Within r2SCAN+rVV10, monoclinic Ga2TeSe2 (space group Cc) is found to have a calculated Kane energy parameter of the lowest vertical band-to-band transition of 2.53 eV and a calculated offset of the absorption edge above E_g of 0.25 eV.
CaC2-type barium peroxide (gap: HSE06, wavelength: 589, thickness: 500) was studied in r2SCAN+rVV10, where its calculated Kane energy parameter of the lowest vertical band-to-band transition equals 0.00 eV.
ScAcO3 (space group R-3c) was studied in r²SCAN, where its calculated Kane energy parameter of the lowest vertical band-to-band transition equals 0.11 eV.
orthorhombic mercury(II) tellurite (space group Pnma) was studied in r²SCAN, where its calculated Kane energy parameter of the lowest vertical band-to-band transition equals 0.07 eV.
orthorhombic ScSCl (space group Pmmn) was studied in r²SCAN, where its calculated Kane energy parameter of the lowest vertical band-to-band transition equals 0.00 eV.